formula & symmetry & theory & volume of the unit cell (Z = 2) [Å³] & volume per atom [Å³] \\
\hline
Y$_{3}$Cu$_{4}$Si$_{2}$ & C2/m & PBEsol & 322.3 & 17.91 \\